{"formula": "monoclinic RbTlSe5", "sg": "#8", "xc": "r2SCAN+rVV10", "K_0 [GPa]": 25}
{"formula": "trigonal Ba3Mg2Au4In2", "sg": "#164", "xc": "r²SCAN", "volume [Å3/atom]": 30.1}
{"formula": "triclinic Gd3AuO6", "sg": "#2", "xc": "r²SCAN", "2p orbital population per O atom (occupied states)": 4.9, "centroid of the occupied O 2p PDOS (E_VBM = 0) [eV]": -2.07}
{"formula": "Li2LaIrH8", "sg": "P-3", "xc": "r²SCAN", "electron density-of-states effective mass [m₀]": 1.5, "effective density of states for electrons at T = 300 K [per cm³]": 4.6e+19, "gap to the next-higher conduction band [eV]": 0.78, "hole effective mass m_p* [m₀]": 0.59, "m_h* (DOS) [m₀]": 0.94, "VB effective density of states at 300 K [per cm³]": 2.3e+19}
{"formula": "monoclinic Ca3Si2P4", "sg": "#14", "case": "(10-1) facet, Si-terminated, with SiP beneath, from the bulk band edges", "xc": "r²SCAN", "surface electron affinity χ [eV]": 3.11}
{"formula": "monoclinic ZnSnSbAs", "sg": "#9", "case": "tin on the zinc site (SnZn)", "xc": "r2SCAN+rVV10 with HSE06 band edges", "remark": "further charges may be stable", "trap level E_t − E_v (+/2+) [eV]": 0.50, "trap depth E_c − E_t (+/2+) [eV]": 0.01, "trap level E_t − E_v (0/+) [eV]": 0.51, "trap depth E_c − E_t (0/+) [eV]": 0.00}
{"formula": "orthorhombic La4FeSn", "sg": "#71", "xc": "r²SCAN", "(ρλ)_max (worst transport axis) [×10⁻¹⁶ Ω m²]": 35.7, "degree of transport spin polarisation [%]": 19}
{"formula": "monoclinic BaMg2O3", "sg": "#12", "case": "temperature: 300", "xc": "r²SCAN", "κ_L along c at 300 K (r2SCAN-BTE) [W/(m·K)]": 4.03}
{"formula": "tetragonal Cr5B3", "sg": "#140", "xc": "revPBE+D3", "net spin moment [μ_B/atom]": 0.00}
{"formula": "orthorhombic Y3BiO6", "sg": "#36", "xc": "r²SCAN", "powder d_eff [pm/V]": 13.3, "maximum second-order NLO coefficient d for co-polarized fundamental and SH waves [pm/V]": 24.0, "Miller's delta [pm/V]": 0.250}
{"formula": "monoclinic Cu(VO)2(PO4)2", "sg": "#14", "xc": "r2SCAN+U", "⟨V_Bader⟩(Cu) [Å³]": 9.1, "⟨V_Bader⟩(V) [Å³]": 7.3, "⟨V_Bader⟩(P) [Å³]": 2.8, "⟨V_Bader⟩(O) [Å³]": 14.2}
{"formula": "Cu2VO3(AsO4)", "sg": "Cm", "xc": "r2SCAN+U", "volume [Å3/atom]": 12.4}
{"formula": "Zn2GeO4", "sg": "I-42d", "xc": "r²SCAN", "mass density [g/cm3]": 5.27, "energy above the convex hull of competing phases [meV per atom]": 17, "cohesion energy [eV/atom]": 4.33, "lab value": "Zn2GeO4 (hexagonal, R-3): density 4.82 g/cm³"}
{"formula": "orthorhombic PbCd2Te3", "sg": "#31", "case": "neutral tellurium vacancy (VTe) (next to 3 Cd and 1 Pb), 24-atom simulation cell", "xc": "GGA-PBEsol", "average outward displacement of the defect's nearest neighbors [Å]": -0.468, "largest displacement magnitude among host-lattice atoms [Å]": 1.155}
{"formula": "monoclinic SrGaSbO5", "sg": "#15", "case": "holes in the valence band", "xc": "r2SCAN + SOC", "thermoelectric power (TEP) at 600 K with doping of 1e+18 per cubic centimetre [μV K⁻¹]": 771, "thermoelectric power (TEP) at 600 K with doping of 1e+19 per cubic centimetre [μV K⁻¹]": 573, "thermoelectric power (TEP) at 600 K with doping of 1e+20 per cubic centimetre [μV K⁻¹]": 374, "thermoelectric power (TEP) at 600 K with doping of 1e+21 per cubic centimetre [μV K⁻¹]": 176}
{"formula": "tetragonal LaIr2B2N", "sg": "#139", "xc": "PET-OMAD-S (machine-learned potential)", "lowest ω_opt(Γ) (< 0 if imaginary) [cm⁻¹]": 42.35}
{"formula": "monoclinic Sc2GeTe4", "sg": "#12", "xc": "r²SCAN", "computed bandgap [eV]": 0.51}
{"formula": "monoclinic silicon pyrophosphate", "sg": "#14", "case": "absolute temperature 300 K", "xc": "r²SCAN", "κ_L along a [W/(m·K)]": 28, "b-direction phonon thermal conductivity k_ph [W/(m·K)]": 17, "lattice thermal conductivity along the c axis [W/(m·K)]": 22}
{"formula": "tetragonal Y2MgSe4", "sg": "#122", "xc": "r²SCAN", "formation energy relative to the convex hull [meV per atom]": 47, "cohesion energy [eV/atom]": 4.81, "mass density [g/cm3]": 4.45}
{"formula": "Co3MnSe4", "sg": "P-43m", "xc": "r2SCAN+U and PBEsol+U", "ε_s": 10.6}
{"formula": "tetragonal Pt2CoGa", "sg": "#139", "xc": "r²SCAN", "volume [Å3/atom]": 13.9}
{"formula": "film of hexagonal Hf5Al3N (10-10) on orthorhombic Sc2Te3 (001)", "xc": "r2SCAN+rVV10", "remark": "this method failed a lab check: work of separation", "work of separation [J/m2]": 1.13}
{"formula": "tetragonal La3WN5", "sg": "#140", "xc": "r²SCAN", "average Bader charge of La [e]": 1.91, "average Bader charge of W [e]": 2.28, "average Bader charge of N [e]": -1.60}
{"formula": "orthorhombic AlNS2Cl4", "sg": "#62", "xc": "HSE", "computed smallest valence-to-conduction band separation at the same k-point [eV]": 3.05, "bandgap calculated with spin–orbit coupling (SOC) [eV]": 3.01}